First-principles data

## Ti5Si3(0001)/Si0.5Ge0.5(111) interface with Ga substituted for Ge or Si, 1.88×10¹⁴ per cm²
r2SCAN results
remark: another sort of site lies lower; the contact is strongly strained; an idealized interface; this method failed its lab check
segregation energy (from the interior of Si0.5Ge0.5): -0.77 eV
segregation energy (from the interior of Ti5Si3): -0.96 eV
partition energy (inside Ti5Si3 less inside Si0.5Ge0.5): 0.19 eV

## N replacing Si at the interface between Si(001) and SiO2, dimer interface model, 1.69×10¹⁴ per cm²
r2SCAN results
remark: another sort of site lies lower; a lone dopant may differ; an idealized interface; this method failed its lab check
segregation energy (from the interior of Si): -1.11 eV
potential step from the dopant (rise of SiO2's bands against Si's): -0.05 eV

## Ge_Si at the TiN(111)/Si(111) interface, 1.95×10¹⁴ per cm²
HSE06 results
remark: an idealized interface; the same calculation in r2SCAN failed its lab check
segregation energy (from the interior of Si): -0.03 eV
shift of the electron barrier (doped less clean): -0.01 eV

## Ge in place of Si at the interface of TiSi(010) on Si(110), 1.59×10¹⁴ per cm²
r2SCAN results
remark: the contact is strongly strained; an idealized interface; this method failed its lab check
segregation energy (from the interior of Si): -0.09 eV
segregation energy (from the interior of TiSi): -0.49 eV
partition energy (inside TiSi less inside Si): 0.39 eV

## Ti5Si3(0001)/Si0.5Ge0.5(111) interface with B substituted for Ge or Si, 0.63×10¹⁴ per cm²
r2SCAN results
remark: another sort of site lies lower; the contact is strongly strained; the reference site may not be converged; an idealized interface; this method failed its lab check
segregation energy (from the interior of Si0.5Ge0.5): -1.21 eV
segregation energy (from the interior of Ti5Si3): -2.26 eV

## platinum contact on GaAs, Pt(001)/GaAs(001), with zinc on the gallium site at the interface, 1.56×10¹⁴ per cm²
HSE06 results
remark: the reference site may not be converged; an idealized interface; the same calculation in r2SCAN failed its lab check on Si and Ge
segregation energy (from the interior of GaAs): -0.62 eV

## interstitial F at the type-B NiSi2(111)/Si(111) interface, 1.95×10¹⁴ per cm²
HSE06 results
remark: another sort of site lies lower; an idealized interface; the same calculation in r2SCAN failed its lab check
segregation energy (from the interior of Si): -0.80 eV
segregation energy (from the interior of NiSi2): -2.06 eV
partition energy (inside NiSi2 less inside Si): 1.26 eV
shift of the electron barrier (doped less clean): -0.62 eV

## Pt_Ti substitutional defect at the Si(111)/C49-TiSi2(131) interface, 1.3×10¹⁴ per cm²
HSE06 results
remark: another sort of site lies lower; an idealized interface; the same calculation in r2SCAN failed its lab check
segregation energy (from the interior of C49-TiSi2): -2.26 eV
shift of the electron barrier (doped less clean): -0.19 eV